DFT results

r²SCAN+rVV10 run on Nb3As4 [C2/m] finished: unit-cell volume (28 atoms) = 494.2 Å³
r²SCAN+D4 run on Ga1 I1 Y1 [P-3m1] finished: unit-cell volume (6 atoms) = 173.7 Å³
PBEsol run on Ga1 Pu1 Rh1 [P-62m] (remark: not the ground state) finished: unit-cell volume (Z = 3) = 164.2 Å³
MACE-MPA-0 (machine-learned potential) run on Mo1 Nb1 O5 [I4mm] finished: unit-cell volume (14 atoms) = 264.1 Å³
r²SCAN+rVV10 run on tetragonal PbTeO3 finished: unit-cell volume (Z = 4) = 333.4 Å³, volume per atom = 16.67 Å³
r²SCAN+D4 run on As1 O11 Se1 U1 V1 [P-1] finished: unit-cell volume = 481.8 Å³, number of atoms in the cell = 30
LDA run on Ag2CdSnSe2Te2 [C2] finished: unit-cell volume = 470.4 Å³, number of formula units Z = 2, volume per atom = 29.40 Å³
HSE06 run on ordered Cu2Hg0.2Zn0.8Ge0.8Si0.2Te4 [I-4] finished: unit-cell volume = 2212 Å³, number of atoms in the cell = 80
r²SCAN run on B2 Os3 Pu1 [P6/mmm] finished: unit-cell volume = 79.68 Å³, number of atoms in the cell = 6
GFN1-xTB (tight binding) run on C1 Ge7 [Cm] finished: unit-cell volume = 339.6 Å³, number of atoms in the cell = 16
PBEsol run on As6 Cu4 N12 O1 [I-43m] finished: unit-cell volume (Z = 2) = 590.3 Å³, volume per atom = 12.83 Å³
r²SCAN run on Ni2 Si1 Te1 [R3m] finished: unit-cell volume (hexagonal axes, 96 atoms) = 1566 Å³
PBEsol run on ordered Nb3In0.5Ga0.5 [Pm-3] finished: unit-cell volume = 139.6 Å³, number of atoms in the cell = 8
r²SCAN run on Cs2 Pb1 Te2 [P-1] finished: unit-cell volume = 1078 Å³, number of formula units Z = 4
r²SCAN+rVV10 run on Al1 Sb1 Te1 Zn1 [R3m] finished: unit-cell volume (hexagonal axes, 24 atoms) = 688.8 Å³
MACE-MPA-0+D3(BJ) (machine-learned potential) run on Ga5 In1 P6 [Cm] finished: unit-cell volume = 509.2 Å³, number of atoms in the cell = 24, volume per atom = 21.22 Å³